Simulation summary

Q: What does PBE give for ZnV2O4 (I41/amd)?
A: The net magnetic moment is 0.00 μB/formula unit.

Task: estimate the r2SCAN+rVV10 result for Hg4In5Se (R-3m).
Answer: net magnetic moment 0.00 μB/formula unit

Q: What does HSE06 give for Mn2CrO4 (C2/c)?
A: The net magnetic moment is 0.00 μB/formula unit.

Task: estimate the PBE result for Sb3Ti4 (I-43d, cubic).
Answer: net magnetic moment 0.00 μB/formula unit